Simulation summary

monoclinic YAgAl (C2/m); N12; volume of the unit cell 253.5 Å³; number of formula units Z 4
W2RuAl (Cmmm); HISS; volume of the unit cell 117.6 Å³; number of formula units Z 2
MgSc4S7 (Cm); r2SCAN+rVV10; volume of the unit cell (Z = 2) 455.5 Å³; volume per atom 18.98 Å³
tetragonal VCr2Cu (P4/mmm); r2SCAN meta-GGA; volume of the unit cell 53.04 Å³; number of atoms in the cell 4; volume per atom 13.26 Å³
tetragonal GaOF (P41212); r2SCAN meta-GGA; volume of the unit cell (Z = 4) 133.8 Å³
NaPbI3 (R3c); r2SCAN+rVV10; volume of the unit cell (hexagonal axes, Z = 6) 1202 Å³
B1 LaN; revPBE+D3; volume of the unit cell 145.7 Å³; number of formula units Z 4
monoclinic PCl4 (Cm); r2SCAN+D4; volume of the unit cell 644.4 Å³; number of atoms in the cell 20; volume per atom 32.22 Å³
triclinic AgZnGaTe3 (P1); PET-OMat-S (machine-learned potential); volume of the unit cell 186.5 Å³; number of formula units Z 1
rhombohedral SrMgO2 (R-3m); r2SCAN meta-GGA; volume of the unit cell (hexagonal axes) 156.4 Å³; number of atoms in the cell 12
rhombohedral In3Al2P2As3 (R3m); optB88-vdW; volume of the unit cell (hexagonal axes) 779.4 Å³; number of formula units Z 3
orthorhombic Ca4Al2N (Cmmm); r2SCAN meta-GGA; volume of the unit cell 334.3 Å³; number of atoms in the cell 14
tetragonal Ta4Re (I4/m); PET-OMAD-S (machine-learned potential); volume of the unit cell 169.8 Å³; number of atoms in the cell 10; volume per atom 16.98 Å³
tetragonal Ti2InSi (P4/mmm); LAK; volume of the unit cell 69.11 Å³; number of atoms in the cell 4; volume per atom 17.28 Å³
tetragonal WMoN (I41md); SevenNet-l3i5 (machine-learned potential); volume of the unit cell (12 atoms) 146.4 Å³
monoclinic Ca3PbSn4O12 (Pm); r2SCAN meta-GGA; volume of the unit cell 253.6 Å³; number of atoms in the cell 20; volume per atom 12.68 Å³
monoclinic Y3FeNi (C2/m); r2SCAN meta-GGA; volume of the unit cell (20 atoms) 469.8 Å³
rhombohedral Pb3CdSe2Te2 (R-3m); PET-OMAD-S (machine-learned potential); volume of the unit cell (hexagonal axes) 698.2 Å³; number of formula units Z 3
tetragonal Mg2Sc2Pt4B (I4/mmm); r2SCAN+SOC; volume of the unit cell 290.5 Å³; number of atoms in the cell 18
cubic Cs2Se (Fm-3m); r2SCAN+rVV10; volume of the unit cell 581.9 Å³; number of atoms in the cell 12
orthorhombic Ta2O5 (Cmmm); PET-OMat-S (machine-learned potential); volume of the unit cell (14 atoms) 197.9 Å³
orthorhombic ordered MgS0.75Te0.25 (Amm2); DFT (PBE); volume of the unit cell 409.6 Å³; number of atoms in the cell 16
orthorhombic InMoO4 (Cmmm); r2SCAN meta-GGA; volume of the unit cell 144.4 Å³; number of atoms in the cell 12
monoclinic ScAlPAs (Cm); PET-OMat-S (machine-learned potential); volume of the unit cell 395.8 Å³; number of atoms in the cell 16; volume per atom 24.74 Å³
LiMgH3 (Pnma); r2SCAN meta-GGA; volume of the unit cell 185.0 Å³; number of formula units Z 4
cubic Laves phase TmAl2; r2SCAN meta-GGA; volume of the unit cell (Z = 8) 466.6 Å³
monoclinic ordered Ag2Sn0.5Si0.5STe2 (Cm); MS-B86bl; volume of the unit cell 688.6 Å³; number of atoms in the cell 24
Y2ScTiGe2 (P42/mmc); r2SCAN meta-GGA; volume of the unit cell 267.6 Å³; number of atoms in the cell 12; volume per atom 22.30 Å³
tetragonal Ba2Nb2Se2OF2 (I4/mmm); r2SCAN meta-GGA; volume of the unit cell (Z = 2) 353.4 Å³; volume per atom 19.63 Å³
orthorhombic RhPtO4 (Cmmm); DFT (PBEsol); volume of the unit cell (12 atoms) 126.5 Å³
trigonal Mg6S5Se (P3m1); PET-MAD-S 1.6 (machine-learned potential); volume of the unit cell (12 atoms) 279.5 Å³
NaCl-type PuSe; MACE-MPA-0 (machine-learned potential); volume of the unit cell (8 atoms) 202.8 Å³; volume per atom 25.35 Å³